V₂OS₃ (Cc)
functional: r2SCAN+rVV10
unit-cell volume (96 atoms): 1622 Å³

CaLa₂Te₃ (P-3m1)
functional: r2SCAN+SOC
unit cell volume (Z = 1): 202.3 Å³

Ca₂In₅Sn₅ (P-1)
functional: r2SCAN
cell volume: 330.5 Å³
number of formula units Z: 1

aphthitalite (tripotassium sodium disulfate)
functional: r2SCAN
volume of the conventional unit cell (14 atoms): 202.3 Å³
volume per atom: 14.45 Å³

Li₁₀Zn₄O₉ (P4₂/nmc)
functional: HSE06
unit cell volume (46 atoms): 433.8 Å³
volume per atom: 9.430 Å³

ZrTi₇Si₈ (Pmmm)
functional: PBEsol
volume of the unit cell: 232.9 Å³
number of formula units Z: 1
volume per atom: 14.55 Å³

Ca₂CoF₆ (Cmce)
functional: PBE+U
conventional cell volume: 479.5 Å³
number of atoms in the cell: 36

CoNi₂Cd₃ (P4/mmm)
functional: r2SCAN
unit cell volume (6 atoms): 87.28 Å³
volume per atom: 14.55 Å³

LaNiSn (C2/m)
functional: r2SCAN
cell volume V (Z = 4): 280.6 Å³

high-temperature clinoenstatite (MgSiO3) (C2/c)
functional: rigid-ion Morse (force field)
unit-cell volume (Z = 8): 441.6 Å³

InGa5AsSb5 (P3m1)
functional: r2SCAN
unit-cell volume: 345.5 Å³
number of atoms in the cell: 12
volume per atom: 28.80 Å³

V3Te4Se2 (P3m1)
functional: HSE06+D3(BJ)
cell volume V (Z = 1): 202.7 Å³